Computed values

cubic Ca$_4$Ta$_6$O$_{19}$ [I23], holes
functional: r2SCAN with spin–orbit coupling
highest power factor over relaxation time (300 K): 11 ×10¹⁰ W/(m K² s)
highest power factor over relaxation time (600 K): 14 ×10¹⁰ W/(m K² s)
highest power factor over relaxation time (900 K): 14 ×10¹⁰ W/(m K² s)